Calculated properties

orthorhombic CaCu2Ga (Pnma) by r²SCAN → magnetic moment 0.00 μB/formula unit
monoclinic HfO4Sr2 (P2_1/c) by r²SCAN → net moment m per formula unit 0.00 μB
rhombohedral HfMn2O6Sn (R3) by r²SCAN → magnetic moment per formula unit 0.00 μB
cubic CrKS2 (Fd-3m) by r²SCAN → total spin moment 3.0 μB/formula unit
monoclinic MnRb2S6U2 (C2/m) by r2SCAN+rVV10 → net magnetic moment 9.00 μB/formula unit
orthorhombic CaCuO2 (Pmmn) by r2SCAN+SOC (remark: another spin order may be lower) → total magnetization 1.00 μB per formula unit
tetragonal Co5Sc4Ti (P4/mmm) by r2SCAN+rVV10 → net moment per formula unit 1.70 μB
triclinic NbPSeTe3 (P1) by r2SCAN+rVV10 → total magnetic moment per formula unit 0.00 μB
monoclinic AsP2Ru3Ti3 (Cm) by r2SCAN+rVV10 (remark: the magnetic order is undecided) → magnetic moment 0.00 μB per formula unit
monoclinic Fe3Ni4Zr2 (C2/m) by r2SCAN+rVV10 (remark: the magnetic order is undecided) → magnetic moment 7.70 μB/formula unit
orthorhombic HfO8TiV2 (C222) by AM05 (remark: another spin order may be lower) → total spin moment per formula unit 1.95 μB
YPb3 (Pm-3m) by r²SCAN → net magnetic moment 0.00 μB/formula unit
tetragonal FOV (P4_12_12) by r2SCAN+rVV10 → total spin moment per formula unit 2.00 μB
Sr3As4O12Cl2 (P-3) by r2SCAN+rVV10 → total magnetic moment 0.00 μB/formula unit
tetragonal AlCoNiPt (P4mm) by r²SCAN (remark: another spin order may be lower) → total spin moment 1.63 μB/formula unit
hexagonal AlCsI4 (P6_3mc) by r2SCAN+rVV10 → magnetic moment 0.00 μB/formula unit